{"compound": "GdTlS2", "space_group": "R-3m, No. 166", "method": "ωB97X", "net spin moment [Bohr magnetons per atom]": 1.75}
{"compound": "InO", "space_group": "I4/mmm, No. 139", "system": "mobile holes (h⁺)", "method": "HSE06 + spin-orbit coupling", "S at carrier concentration 1e+18 cm⁻³ and T = 900 K [μV/K]": 662, "S at carrier concentration 1e+19 cm⁻³ and T = 900 K [μV/K]": 464, "S at carrier concentration 1e+20 cm⁻³ and T = 900 K [μV/K]": 268, "S at carrier concentration 1e+21 cm⁻³ and T = 900 K [μV/K]": 97}
{"compound": "InMoO4F", "space_group": "C2/m, No. 12", "system": "mobile holes (h⁺)", "method": "HSE06 + spin-orbit coupling", "remark": "The holes are so heavy that they may hop rather than move in bands, which the calculation assumes", "S at carrier concentration 1e+18 cm⁻³ and T = 900 K [μV/K]": 844, "S at carrier concentration 1e+19 cm⁻³ and T = 900 K [μV/K]": 646, "S at carrier concentration 1e+20 cm⁻³ and T = 900 K [μV/K]": 447, "S at carrier concentration 1e+21 cm⁻³ and T = 900 K [μV/K]": 249}
{"compound": "Pb2Zr3O8", "space_group": "C2/m, No. 12", "system": "under biaxial strain of +1.5% in the (010) plane", "method": "PET-MAD-S 1.6 (machine-learned potential)", "total energy per atom referenced to zero strain [meV/atom]": 2.606, "mean in-plane normal stress in the tension-positive convention [GPa]": 1.703}
{"compound": "Pu7PBr12", "space_group": "R-3, No. 148", "method": "r2SCAN+U", "density of states at the Fermi level [per eV per atom]": 0.80}
{"compound": "C12H16NiO2S8", "space_group": "P-1, No. 2", "method": "r2SCAN+rVV10", "effective mass of holes at an angle of 3° to [101] [m_e]": 0.78, "effective mass of holes at an angle of 17° to [10−1] [m_e]": 15, "effective hole mass at 13 degrees from the direction perpendicular to the a–c plane [m_e]": 30}
{"compound": "ordered RbCl0.8I0.2", "space_group": "I4/mmm, No. 139", "method": "DFT (PBEsol)", "formation energy per atom [eV per atom]": -1.88}
{"compound": "ordered Fr3SeI0.5Br0.5", "space_group": "P-6m2, No. 187", "system": "under biaxial strain of -2% in the (0001) plane", "method": "DFT (PBEsol)", "total energy per atom referenced to zero strain [meV/atom]": 2.180, "mean in-plane normal stress in the tension-positive convention [GPa]": -0.315}
{"compound": "Sr3Ag4In4", "space_group": "Immm, No. 71", "method": "r2SCAN meta-GGA", "principal component of the electric field gradient at the indium site [×10²¹ V/m²]": -5.88, "In quadrupolar asymmetry parameter ηQ": 0.80, "magnitude of the In quadrupole coupling constant [MHz]": 110, "maximum indium nuclear quadrupole resonance (NQR) frequency [MHz]": 17.3}
{"compound": "CuSn2", "space_group": "Fm-3m, No. 225", "method": "DFT (PBEsol)", "remark": "doubtful", "density of states within about 0.2 eV of the Fermi energy [states/eV per atom]": 0.500, "Fermi-surface average of vF [10⁵ m/s]": 10.73}
{"compound": "Gd2GeO5", "space_group": "P21/c, No. 14", "method": "r2SCAN meta-GGA", "r2SCAN BTE mean free path Λ50 at 50% thermal conductivity accumulation at 300 K [nm]": 15.4, "proportion of heat-carrying phonon scattering due to four-phonon interactions in an r2SCAN BTE calculation at 300 K [%]": 10.6}
{"compound": "Hf3Ge3N8", "space_group": "R-3m, No. 166", "system": "under biaxial strain of +3% in the (11-20) plane", "method": "DFT (PBEsol)", "lowest Γ-point phonon frequency excluding acoustic modes (imaginary reported as negative) [cm^-1]": 19.87, "direction-averaged optical dielectric constant": 9.058, "n_avg (long-wavelength limit, mean over directions)": 3.010}